First-principles data

compound & space group & theory & remark & result \\
\hline
BiAgMgAcAs & P3m1 & r2SCAN+rVV10 & - & total magnetic moment 0.00 μB per formula unit \\
Lu2Ru2O7 & Fd-3m & LDA & other calculations of this phase find no net moment & magnetic moment 0.92 μB/formula unit \\